r2SCAN run on orthorhombic InTi6Hf (space group Amm2) finished: largest spin magnetic moment in an atom-centered sphere = 0.67 μB, average spin splitting in the highest 1 eV of occupied states = 0.044 eV, average spin splitting in the lowest 1 eV of unoccupied states = 0.078 eV, highest degree of spin polarisation of an electric current = 20 %, energy of the lowest competing magnetic order relative to the lowest altermagnetic order = -16 meV per magnetic atom
r2SCAN+U run on monoclinic TiFeF6 (space group C2) finished: largest spin magnetic moment in an atom-centered sphere = 3.50 μB
r2SCAN+U+rVV10 run on Cs2AgVCl6 (space group C2/m) finished: largest spin magnetic moment in an atom-centered sphere = 1.77 μB
r2SCAN run on orthorhombic VInMgS4 (space group Imma) finished: largest spin magnetic moment in an atom-centered sphere = 1.75 μB, energy of the lowest competing magnetic order relative to the lowest altermagnetic order = -7.2 meV per magnetic atom
r2SCAN run on monoclinic YEuLiSe3 (space group C2/m) finished: largest spin magnetic moment in an atom-centered sphere = 6.84 μB
r2SCAN run on EuNi2Ga3 (space group Cmcm) finished: largest spin magnetic moment in an atom-centered sphere = 6.81 μB
r2SCAN run on monoclinic MnHf2 (space group C2/m) finished: largest spin magnetic moment in an atom-centered sphere = 3.53 μB
r2SCAN run on AgTiF6 (space group P-1) finished: largest spin magnetic moment in an atom-centered sphere = 0.61 μB
r2SCAN run on tetragonal Mn2NpGe2 (space group I4/mmm) finished: largest spin magnetic moment in an atom-centered sphere = 3.83 μB
r2SCAN run on monoclinic CaIrF6·2H2O (space group P21/c) finished: largest spin magnetic moment in an atom-centered sphere = 0.50 μB, energy of the lowest competing magnetic order relative to the lowest altermagnetic order = -0.3 meV per magnetic atom
r2SCAN+U run on CuMg2F6 (space group P42/mnm) finished: largest spin magnetic moment in an atom-centered sphere = 0.84 μB, energy of the lowest competing magnetic order relative to the lowest altermagnetic order = -1.2 meV per magnetic atom
r2SCAN run on Pb2OsO5(OH) (space group Cm) finished: largest spin magnetic moment in an atom-centered sphere = 0.28 μB
r2SCAN+U run on tetragonal FeTlFr2O4 (space group I-4) finished: largest spin magnetic moment in an atom-centered sphere = 3.73 μB
r2SCAN run on Ti6VZn5 (space group Cmmm) finished: largest spin magnetic moment in an atom-centered sphere = 1.81 μB
r2SCAN run on PuRhBi (space group Pnma) finished: largest spin magnetic moment in an atom-centered sphere = 4.85 μB, energy of the lowest competing magnetic order relative to the lowest altermagnetic order = -29 meV per magnetic atom
r2SCAN+rVV10 run on C15H11Br2MnN3 (space group C2/c) finished: largest spin magnetic moment in an atom-centered sphere = 4.10 μB
r2SCAN+rVV10 run on monoclinic NpLi2Rb2Se4 (space group C2/m) finished: largest spin magnetic moment in an atom-centered sphere = 3.05 μB
r2SCAN+U run on rhombohedral PuKO2 (space group R-3m) finished: largest spin magnetic moment in an atom-centered sphere = 4.41 μB
r2SCAN run on monoclinic In3Zn2Ti4 (space group C2/m) finished: largest spin magnetic moment in an atom-centered sphere = 1.01 μB
r2SCAN run on tetragonal IrCr8 (space group I4/mmm) finished: largest spin magnetic moment in an atom-centered sphere = 2.57 μB, energy of the lowest competing magnetic order relative to the lowest altermagnetic order = -370 meV per magnetic atom
r2SCAN run on monoclinic Fe2SbSe3 (space group Pm) finished: largest spin magnetic moment in an atom-centered sphere = 3.01 μB
r2SCAN+U run on Ba3Pu2O7 (space group C2/m) finished: largest spin magnetic moment in an atom-centered sphere = 3.55 μB
r2SCAN run on orthorhombic Cr2MoSi (space group Ama2) finished: largest spin magnetic moment in an atom-centered sphere = 1.83 μB
r2SCAN+U run on SrLaCuAlO5 (space group Pbcm) finished: largest spin magnetic moment in an atom-centered sphere = 0.59 μB, energy of the lowest competing magnetic order relative to the lowest altermagnetic order = -65 meV per magnetic atom
r2SCAN run on tetragonal AlCrSc2C (space group P4/mmm) finished: largest spin magnetic moment in an atom-centered sphere = 2.19 μB
r2SCAN run on monoclinic Ir3SrBa2O12 (space group Cm) finished: largest spin magnetic moment in an atom-centered sphere = 0.47 μB
r2SCAN run on tetragonal NbHfSr2O6 (space group P4/mmm) finished: largest spin magnetic moment in an atom-centered sphere = 0.30 μB
r2SCAN run on rhombohedral Co7La3C2 (space group R-3m) finished: largest spin magnetic moment in an atom-centered sphere = 1.30 μB
r2SCAN run on tetragonal GaMn (space group I4/mmm) finished: largest spin magnetic moment in an atom-centered sphere = 3.66 μB
r2SCAN run on tetragonal Ga2Ti2Sc (space group P4/mbm) finished: largest spin magnetic moment in an atom-centered sphere = 1.00 μB, energy of the lowest competing magnetic order relative to the lowest altermagnetic order = -30 meV per magnetic atom
r2SCAN run on pseudo-hollandite Cr5TlS8 finished: largest spin magnetic moment in an atom-centered sphere = 2.73 μB
r2SCAN run on orthorhombic IrUGe2 (space group Immm) finished: largest spin magnetic moment in an atom-centered sphere = 2.44 μB